Formula; Symmetry; Case; Method; Result
LiTi; P4/nmm, #129; -; WC; "density of states within about 0.2 eV of the Fermi level 0.887 states/eV per atom; mean Fermi velocity 2.582 10⁵ m/s"
YSc2Si4; Immm; -; r2SCAN; "density of states within about 0.2 eV of the Fermi level 0.308 states/eV per atom; shear modulus (Hill average) 68.95 GPa; Young's modulus (Hill average) 169.4 GPa; Poisson's ratio (Hill average) 0.229; longitudinal speed of sound in a polycrystal 7.228 km/s; transverse speed of sound in a polycrystal 4.288 km/s"
Hf2CS; R-3m, #166; at the lattice parameters of Hf2CSe; rSCAN; "density of states within about 0.2 eV of the Fermi level 0.312 states/eV per atom; mean Fermi velocity 3.914 10⁵ m/s"
Ir2WTi3; P4/mmm, #123; (101) slab, film 8.8 angstroms in thickness; optPBE-vdW; density of states within about 0.2 eV of the Fermi level 1.004 states/eV per atom